Computed values

r²SCAN + SOC predicts that In4P6N12S in Cm (remark: The undoped crystal's own electrons and holes change the coefficient by 10 μV/K or more up to 10¹⁹ per cm³ at 900 K, and the second set's often at heavier doping and lower temperature too. Those values hang on the gap, and on giving electrons and holes the same relaxation time. r2SCAN usually makes a gap too narrow. HSE06 gives these bands a gap of 1.52 eV) has a thermopower S (undoped, T = 600 K) of -103 μV K⁻¹ and a thermopower S (undoped, T = 900 K) of -73 μV K⁻¹.
HSE06 + SOC gives SrLaCuTe2S in No. 63 a thermopower S (undoped, T = 600 K) of -43 μV K⁻¹ and a thermopower S (undoped, T = 900 K) of -73 μV K⁻¹.
HSE06 + SOC predicts that MgCdTe2 in P3m1 has a thermopower S (undoped, T = 900 K) of -493 μV K⁻¹.
r²SCAN + SOC predicts that Ga2SiTe in No. 122 (remark: The undoped crystal's own electrons and holes change the coefficient by 10 μV/K or more up to 10¹⁸ per cm³ at 900 K, and the second set's often at heavier doping and lower temperature too. Those values hang on the gap, and on giving electrons and holes the same relaxation time. r2SCAN usually makes a gap too narrow. HSE06 gives these bands a gap of 1.28 eV) has a thermopower S (undoped, T = 600 K) of -125 μV K⁻¹ and a thermopower S (undoped, T = 900 K) of -117 μV K⁻¹.
HSE06 + SOC predicts that Li2CdSn in No. 216 has a thermopower S (undoped, T = 300 K) of 18 μV K⁻¹, a thermopower S (undoped, T = 600 K) of 31 μV K⁻¹ and a thermopower S (undoped, T = 900 K) of 31 μV K⁻¹.
r²SCAN + SOC predicts that P-AuBr has a thermopower S (undoped, T = 900 K) of 108 μV K⁻¹.
r²SCAN + SOC gives AgInSe2 in R-3m (remark: The undoped crystal's own electrons and holes change the coefficient by 10 μV/K or more up to 10²¹ per cm³ at 300 K, up to 10²¹ at 600 K and up to 10²¹ at 900 K, and the second set's often at heavier doping and lower temperature too. Those values hang on the overlap, and on giving electrons and holes the same relaxation time. r2SCAN can close a real gap. HSE06 gives these bands a gap of 0.15 eV) a thermopower S (undoped, T = 300 K) of 33 μV K⁻¹, a thermopower S (undoped, T = 600 K) of 38 μV K⁻¹ and a thermopower S (undoped, T = 900 K) of 34 μV K⁻¹.
r²SCAN + SOC predicts that SrSe2 in No. 140 (remark: The undoped crystal's own electrons and holes change the coefficient by 10 μV/K or more up to 10¹⁸ per cm³ at 900 K, and the second set's often at heavier doping and lower temperature too. Those values hang on the gap, and on giving electrons and holes the same relaxation time. r2SCAN usually makes a gap too narrow. HSE06 gives these bands a gap of 1.47 eV) has a thermopower S (undoped, T = 600 K) of -74 μV K⁻¹ and a thermopower S (undoped, T = 900 K) of -64 μV K⁻¹.
r²SCAN + SOC predicts that HfTi2Pd4As4 in Pm (remark: The undoped crystal's own electrons and holes change the coefficient by 10 μV/K or more up to 10²⁰ per cm³ at 300 K, up to 10²¹ at 600 K and up to 10²¹ at 900 K, and the second set's often at heavier doping and lower temperature too. Those values, of which some even have their sign reversed, hang on the overlap, and on giving electrons and holes the same relaxation time. r2SCAN can close a real gap. HSE06 gives these bands no gap) has a zero-doping Seebeck coefficient at 300 K in the third most conductive principal direction of -31 μV K⁻¹, a zero-doping Seebeck coefficient at 600 K in the third most conductive principal direction of -32 μV K⁻¹ and a zero-doping Seebeck coefficient at 900 K in the third most conductive principal direction of -28 μV K⁻¹.
HSE06 + SOC gives BaAgAuGeSe4 in No. 5 a thermopower S (undoped, T = 600 K) of 90 μV K⁻¹ and a thermopower S (undoped, T = 900 K) of 65 μV K⁻¹.
r²SCAN + SOC predicts that PtSnS4 in No. 12 has a thermopower S (undoped, T = 900 K) of -29 μV K⁻¹.
r²SCAN + SOC gives Cu2InBS4 in No. 82 a thermoelectric power of the undoped crystal parallel to the a axis at 900 K of -615 μV K⁻¹ and an undoped c-axis Seebeck coefficient at 900 K of -606 μV K⁻¹.
HSE06 + SOC predicts that PtSe4 in No. 14 has a zero-doping Seebeck coefficient at 300 K in the third most conductive principal direction of -14 μV K⁻¹, a zero-doping Seebeck coefficient at 600 K in the third most conductive principal direction of -43 μV K⁻¹ and a zero-doping Seebeck coefficient at 900 K in the third most conductive principal direction of -67 μV K⁻¹.
r²SCAN + SOC predicts that monoclinic Ag2CO3 (remark: The undoped crystal's own electrons and holes change the coefficient by 10 μV/K or more up to 10¹⁸ per cm³ at 600 K and up to 10¹⁹ at 900 K, and the second set's often at heavier doping and lower temperature too. Those values hang on the gap, and on giving electrons and holes the same relaxation time. r2SCAN usually makes a gap too narrow. HSE06 gives these bands a gap of 1.87 eV) has a thermopower S (undoped, T = 600 K) of -157 μV K⁻¹ and a thermopower S (undoped, T = 900 K) of -110 μV K⁻¹.
r²SCAN + SOC gives CaGaSn in No. 194 (remark: The undoped crystal's own electrons and holes change the coefficient by 10 μV/K or more up to 10²⁰ per cm³ at 300 K, up to 10²⁰ at 600 K and up to 10²¹ at 900 K, and the second set's often at heavier doping and lower temperature too. Those values, of which some even have their sign reversed, hang on the overlap, and on giving electrons and holes the same relaxation time. r2SCAN can close a real gap. HSE06 gives these bands no gap) a thermopower S (undoped, T = 300 K) of -12 μV K⁻¹, a thermopower S (undoped, T = 600 K) of -26 μV K⁻¹ and a thermopower S (undoped, T = 900 K) of -36 μV K⁻¹.
r²SCAN+U + SOC predicts that 2H-AgCoO2 in P63/mmc has a thermoelectric power of the undoped crystal parallel to the a axis at 900 K of -562 μV K⁻¹ and an undoped c-axis Seebeck coefficient at 900 K of -772 μV K⁻¹.
HSE06 + SOC predicts that Hf2ZrNiPd3As4 in No. 6 has a thermopower S (undoped, T = 300 K) of -8 μV K⁻¹, a thermopower S (undoped, T = 600 K) of 1 μV K⁻¹ and a thermopower S (undoped, T = 900 K) of 5 μV K⁻¹.
HSE06 + SOC predicts that Hg2P3Cl in No. 15 has a thermopower S (undoped, T = 900 K) of -295 μV K⁻¹.
HSE06 + SOC gives Cu2HfTe3 in No. 12 an intrinsic S(300 K) along the σ_max axis of 192 μV K⁻¹, an intrinsic S(600 K) along the σ_max axis of 43 μV K⁻¹, an intrinsic thermopower along the second most conductive direction at 300 K of 474 μV K⁻¹, an intrinsic thermopower along the second most conductive direction at 600 K of 128 μV K⁻¹ and an intrinsic thermopower along the second most conductive direction at 900 K of 66 μV K⁻¹.
r²SCAN + SOC gives Ba6AsP3 in No. 146 (remark: The undoped crystal's own electrons and holes change the coefficient by 10 μV/K or more up to 10¹⁸ per cm³ at 900 K, and the second set's often at heavier doping and lower temperature too. Those values hang on the gap, and on giving electrons and holes the same relaxation time. r2SCAN usually makes a gap too narrow. HSE06 gives these bands a gap of 1.43 eV) a thermopower S (undoped, T = 900 K) of -526 μV K⁻¹.
r²SCAN + SOC gives NiGeS3 in C2/m (remark: The undoped crystal's own electrons and holes change the coefficient by 10 μV/K or more up to 10¹⁹ per cm³ at 900 K, and the second set's often at heavier doping and lower temperature too. Those values, of which some even have their sign reversed, hang on the gap, and on giving electrons and holes the same relaxation time. r2SCAN usually makes a gap too narrow) an intrinsic S(600 K) along the σ_max axis of -809 μV K⁻¹, an intrinsic S(900 K) along the σ_max axis of -608 μV K⁻¹, an intrinsic thermopower along the second most conductive direction at 600 K of -760 μV K⁻¹, an intrinsic thermopower along the second most conductive direction at 900 K of -554 μV K⁻¹, a zero-doping Seebeck coefficient at 600 K in the third most conductive principal direction of 433 μV K⁻¹ and a zero-doping Seebeck coefficient at 900 K in the third most conductive principal direction of 358 μV K⁻¹.
r²SCAN + SOC gives Ba5P2O2 in No. 46 a thermopower S (undoped, T = 900 K) of -577 μV K⁻¹.
r²SCAN + SOC gives RhSnS in No. 14 (remark: The undoped crystal's own electrons and holes change the coefficient by 10 μV/K or more up to 10¹⁸ per cm³ at 300 K, up to 10¹⁹ at 600 K and up to 10²⁰ at 900 K, and the second set's often at heavier doping and lower temperature too. Those values hang on the gap, and on giving electrons and holes the same relaxation time. r2SCAN usually makes a gap too narrow. HSE06 gives these bands a gap of 0.53 eV) a zero-doping Seebeck coefficient at 300 K in the third most conductive principal direction of 308 μV K⁻¹, a zero-doping Seebeck coefficient at 600 K in the third most conductive principal direction of 150 μV K⁻¹ and a zero-doping Seebeck coefficient at 900 K in the third most conductive principal direction of 96 μV K⁻¹.
HSE06 + SOC gives ZrNiGe half-Heusler a thermopower S (undoped, T = 600 K) of -177 μV K⁻¹ and a thermopower S (undoped, T = 900 K) of -131 μV K⁻¹.